crystal & space group & theory & remark & result \\
\hline
SmCoB5O10 & P21/c & r2SCAN+U & - & mean spins with what they induce (Co) 3 μB \\
Hf2CuAl3 & R-3m & r2SCAN & - & mean spins with what they induce (Hf) 0.30 μB \\
CuFeAu2O6 & C2/c & r2SCAN & - & mean spins with what they induce (Cu) 1.63 μB; mean spins with what they induce (Fe) 4.73 μB \\
RbAgPdF5 & Imma & r2SCAN & - & mean spins with what they induce (Ag) 1 μB \\
PdCrO$_{4}$ & #109 & r2SCAN & - & mean spins with what they induce (Cr) 2 μB \\
BaV2(P2O7)2 & P-1 & r2SCAN+U & - & mean spins with what they induce (V) 2 μB \\
Mn(BF$_{4}$)F & #15 & r2SCAN+U & - & mean spins with what they induce (Mn) 5 μB \\
Ba$_{2}$MnTaO$_{6}$ & #139 & r2SCAN+U & Some of its fitted couplings may be false, so none of these values can be relied on & mean spins with what they induce (Mn) 4 μB \\
CoRu$_{4}$Ir$_{4}$ & #139 & r2SCAN & - & mean spins with what they induce (Co) 1.21 μB \\
TiMoF$_{6}$ & #12 & r2SCAN+U & - & mean spins with what they induce (Ti) 1 μB; mean spins with what they induce (Mo) 3 μB \\
NbPt & Pmma & r2SCAN & - & mean spins with what they induce (Nb) 0.39 μB \\
BaMnSe$_{3}$ & #15 & r2SCAN & - & mean spins with what they induce (Mn) 2.94 μB \\
EuPd$_{2}$As$_{2}$ & #139 & r2SCAN+U & - & mean spins with what they induce (Eu) 7.01 μB \\
V$_{4}$CrFe & #123 & r2SCAN & - & mean spins with what they induce (Cr) 1.01 μB; mean spins with what they induce (Fe) 1.73 μB \\
SrCrSeO$_{6}$ & #5 & r2SCAN & - & mean spins with what they induce (Cr) 2 μB \\
Cs$_{2}$MnCl$_{4}$ & #11 & r2SCAN+U+rVV10 & - & mean spins with what they induce (Mn) 5 μB \\
Cd2Ga3CrO8 & R-3m & r2SCAN+U & - & mean spins with what they induce (Cr) 3 μB \\
LaMnCoC2 & I-4m2 & r2SCAN & - & mean spins with what they induce (Mn) 1.65 μB; mean spins with what they induce (Co) 0.27 μB \\
Li$_{4}$IrO$_{5}$ & #2 & r2SCAN & - & mean spins with what they induce (Ir) 2.83 μB \\
ScTiGa & #129 & r2SCAN & - & mean spins with what they induce (Ti) 0.84 μB \\
KNi(SeO$_{4}$)$_{2}$ & #2 & r2SCAN+U & - & mean spins with what they induce (Ni) 1 μB \\
HgOsCl$_{6}$ & #15 & r2SCAN+rVV10 & - & mean spins with what they induce (Os) 2 μB \\
Zn$_{3}$CoO$_{4}$ & #31 & r2SCAN+U & - & mean spins with what they induce (Co) 3 μB \\
Ba2NiO6Ru & Fm-3m & r2SCAN & - & mean spins with what they induce (Ni) 1.98 μB; mean spins with what they induce (Ru) 2 μB \\